DFT results

r2SCAN predicts that Ca3NiCu [P21/m] has an energy above hull of 57 meV/atom, a cohesive energy of 3.00 eV/atom, a states at Fermi level of 0.59 per eV per atom, an unenhanced Sommerfeld coefficient of 6.95 mJ/(mol K²) and a density of 3.13 g/cm³. PBEsol+DMFT predicts that PdCoTi$_4$ [P4/mmm] has an electronic heat capacity coefficient γ of 17.910 mJ/(mol K²). r2SCAN predicts that Hf3Ni2Si3 [Cmcm] has a vibrational entropy (50 K) of 17.6 J/(mol K), a vibrational entropy (100 K) of 66.4 J/(mol K), a vibrational entropy (200 K) of 157.6 J/(mol K), a vibrational entropy (298 K) of 224.8 J/(mol K), a vibrational entropy (600 K) of 356.0 J/(mol K) and a vibrational entropy (1000 K) of 456.0 J/(mol K). r2SCAN predicts that NiBaGe$_3$ [Cmcm] has an energy above hull of 43 meV/atom, a cohesive energy of 4.11 eV/atom, a states at Fermi level of 0.42 per eV per atom, an unenhanced Sommerfeld coefficient of 4.90 mJ/(mol K²) and a density of 6.71 g/cm³. r2SCAN gives Bi$_2$Pd$_3$Sb$_2$ [C2/m] an energy above hull of 89 meV/atom, a cohesive energy of 3.38 eV/atom, a states at Fermi level of 0.40 per eV per atom, an unenhanced Sommerfeld coefficient of 6.51 mJ/(mol K²), a density of 9.97 g/cm³ and a formation energy with spin-orbit coupling of -0.213 eV/atom. r2SCAN+rVV10 gives CuTeSe$_4$ [P2/c] an energy above hull of 120 meV/atom, a cohesive energy of 2.87 eV/atom, a states at Fermi level of 0.45 per eV per atom, an unenhanced Sommerfeld coefficient of 6.36 mJ/(mol K²), a density of 5.54 g/cm³ and a formation energy with spin-orbit coupling of 0.038 eV/atom. r2SCAN gives Zn$_2$RhNb [Pmmn] an energy above hull of 102 meV/atom, a cohesive energy of 4.02 eV/atom, a states at Fermi level of 0.27 per eV per atom, an unenhanced Sommerfeld coefficient of 2.56 mJ/(mol K²) and a density of 9.12 g/cm³. PBEsol+DMFT gives CuNiZrSi$_2$ [I$\bar{4}$m2] an electronic heat capacity coefficient γ of 3.220 mJ/(mol K²).